Task: estimate the DFT-LDA result for VTiSi$_{2}$ in Pmmm, no. 47.
Answer: unit cell volume 52.20 Å³ and number of atoms in the cell 4

Task: estimate the r²SCAN result for MoReRh$_{2}$ in P4/mmm, no. 123.
Answer: volume of the unit cell 57.12 Å³, number of formula units Z 1 and volume per atom 14.28 Å³